| formula | space group | functional | vibrational free energy at 50 K [meV atom⁻¹] | vibrational free energy at 100 K [meV atom⁻¹] | vibrational free energy at 200 K [meV atom⁻¹] | vibrational free energy at 298 K [meV atom⁻¹] | vibrational free energy at 600 K [meV atom⁻¹] | vibrational free energy at 1000 K [meV atom⁻¹] |
|---|---|---|---|---|---|---|---|---|
| BaGa2Sb2O7 | R32 | r²SCAN | 59 | 56 | 40 | 17 | -92 | -292 |
| Zn2CrV3O8 | R-3 | r2SCAN+U | 71 | 70 | 64 | 50 | -26 | -182 |
| CsGaTiO4 | Cm | r²SCAN | 61 | 57 | 41 | 18 | -92 | -293 |
| Ag2InGaTe4 | I-42m | r2SCAN+rVV10 | 18 | 10 | -21 | -63 | -238 | -529 |
| InSi23 | Pm-3n | r²SCAN | 57 | 55 | 46 | 28 | -65 | -244 |
| Sr2MnO3F | P4/nmm | r2SCAN+U | 51 | 49 | 36 | 15 | -89 | -284 |
| AgCuGeSe3 | Cc | r²SCAN | 24 | 18 | -8 | -45 | -201 | -469 |
| C8H4CuN4NiS4 | P42/mmc | r2SCAN+rVV10 | 152 | 150 | 143 | 131 | 69 | -55 |
| HgSnS | P21/m | r2SCAN+rVV10 | 17 | 7 | -28 | -74 | -260 | -567 |
| CsTeF5 | Pnma | r²SCAN | 41 | 35 | 14 | -17 | -152 | -388 |
| SrAl2(P2O7)2 | P-1 | r²SCAN | 100 | 99 | 93 | 81 | 16 | -121 |
| Ba3AgBiO6 | R-3c | r²SCAN | 41 | 37 | 19 | -9 | -134 | -358 |
| Al8C3N4 | R-3m | r²SCAN | 92 | 91 | 87 | 78 | 20 | -110 |
| ZnO2 | Pa-3 | r²SCAN | 67 | 65 | 57 | 41 | -44 | -213 |
| EuAl2Cl8 | P2/c | r2SCAN+rVV10 | 36 | 31 | 10 | -22 | -159 | -399 |
| Mg3WN4 | Pmn21 | r²SCAN | 79 | 78 | 71 | 59 | -14 | -165 |
| MoCr2Si6 | C222 | r²SCAN | 59 | 58 | 51 | 37 | -47 | -214 |
| MnPt3O8 | R-3m | r2SCAN+rVV10 | 78 | 77 | 70 | 57 | -16 | -167 |
| CuFeCr4Se8 | F-43m | r²SCAN | 32 | 29 | 11 | -17 | -146 | -377 |
| Ba6O5F | C2/m | r²SCAN | 29 | 24 | 4 | -28 | -168 | -414 |
| iron monotelluride (FeTe) | Cmme | r2SCAN+rVV10 | 26 | 21 | -3 | -37 | -186 | -442 |
| magnesium nitride (Mg3N2) | R-3c | r²SCAN | 72 | 71 | 66 | 54 | -18 | -169 |
| RbSeH | P21/m | r2SCAN+rVV10 | 69 | 61 | 34 | -2 | -153 | -407 |
| sinhalite (MgAlBO4) | - | r²SCAN | 101 | 101 | 98 | 90 | 37 | -84 |
| bismuth tantalate (BiTaO4) | Pnna | r²SCAN | 61 | 58 | 46 | 26 | -72 | -259 |
| Zr3Al | Pm-3m | r²SCAN | 31 | 28 | 10 | -18 | -149 | -382 |
| ZrIn2 | I41/amd | r²SCAN | 23 | 17 | -7 | -42 | -195 | -458 |
| Ba2HfS4 | I4/mmm | r2SCAN+rVV10 | 28 | 23 | -1 | -35 | -183 | -439 |
| gallium(II) telluride (GaTe) | R-3m | r2SCAN+rVV10 | 24 | 17 | -9 | -46 | -203 | -471 |
| BaSrNiWO6 | F-43m | r2SCAN+U | 58 | 56 | 43 | 23 | -78 | -267 |
| Ga4GeSb2Se | I-42m | r2SCAN+rVV10 | 28 | 23 | 1 | -32 | -176 | -427 |
| CaPtF6 | R-3 | r²SCAN | 53 | 50 | 36 | 13 | -94 | -294 |